First-principles data

Calculations on Au2HgGeTeSSe2 [P1] with SG4 yield a volume of the conventional unit cell (Z = 1) of 198.5 Å³ and a volume per atom of 24.82 Å³.
Calculations on BaSb [Pnma] with GGA-PBE yield a volume of the conventional unit cell (8 atoms) of 322.6 Å³.
With PBE+U, we obtain for RbVI2O8 [P-1] a cell volume of 423.1 Å³ and a number of formula units Z of 2.
Calculations on Cu2CdSiTe2Se2 [C2] with r²SCAN yield a conventional cell volume (16 atoms) of 401.6 Å³.
With r²SCAN, we obtain for Bi4ZnO9 [P2/c] a unit cell volume (28 atoms) of 403.2 Å³.
Calculations on GaP with MACE-MPA-0 (machine-learned potential) yield a volume of the unit cell (Z = 4) of 167.1 Å³ and a volume per atom of 20.88 Å³.
Calculations on spinel CdCr2S4 with vdW-DF3-opt2 yield a unit cell volume (Z = 8) of 1070 Å³ and a volume per atom of 19.10 Å³.
Calculations on α-Fe2O3 with r²SCAN yield a cell volume (hexagonal axes) of 298.8 Å³ and a number of formula units Z of 6.
With GFN1-xTB (tight binding), we obtain for ordered MoS0.25Se1.75 [P3m1] (remark: doubtful: it relaxed to a cell whose proportions differ from the given one's by over 8%) a unit-cell volume (12 atoms) of 239.5 Å³.
Calculations on CsNaPtF6 [P312] with r²SCAN yield a unit cell volume (Z = 1) of 180.5 Å³.
With r²SCAN, we obtain for hexagonal Y3Ge5 [P-62c] a cell volume V of 343.7 Å³ and a number of formula units Z of 2.
With r²SCAN, we obtain for K2AgBi [Cmcm] a volume of the unit cell (Z = 4) of 572.5 Å³.
Calculations on Ru5Rh [R32] with PET-OMat-S (machine-learned potential) yield a cell volume (hexagonal axes) of 248.4 Å³, a number of atoms in the cell of 18 and a volume per atom of 13.80 Å³.
With SevenNet-l3i5 (machine-learned potential), we obtain for MgGeZn3O5 [Imm2] a unit-cell volume of 265.7 Å³ and a number of formula units Z of 2.
Calculations on orthorhombic V2O5 [Pmmn] with r²SCAN+D3(BJ) yield a unit cell volume of 174.2 Å³ and a number of atoms in the cell of 14.
With HSE, we obtain for LiScPt [P21/m] a unit-cell volume (Z = 2) of 102.2 Å³ and a volume per atom of 17.04 Å³.
With r²SCAN+rVV10, we obtain for RhSiSe3Cl [C2/m] a cell volume (Z = 12) of 1732 Å³ and a volume per atom of 24.06 Å³.
Calculations on CuBe3 [R3m] with r²SCAN yield a unit cell volume (hexagonal axes, 36 atoms) of 311.8 Å³.
With HISS, we obtain for Sr4PtPd [C2/m] a conventional cell volume of 485.9 Å³ and a number of formula units Z of 2.
With GGA-PBEsol, we obtain for RuO2 [Pa-3] a unit cell volume of 111.9 Å³ and a number of atoms in the cell of 12.
Calculations on Cs11In2O6 [P2_1/c] with r²SCAN yield a conventional cell volume (38 atoms) of 1671 Å³.
Calculations on CPb3 [Pm] with GGA-PBEsol yield a unit cell volume of 341.4 Å³ and a number of atoms in the cell of 12.
With CHGNet 0.3.0+D3(BJ) (machine-learned potential), we obtain for ZrSe2 [P-3m1] a cell volume (3 atoms) of 75.40 Å³.
Calculations on WC-type MoP with MS0 yield a cell volume V of 28.66 Å³ and a number of atoms in the cell of 2.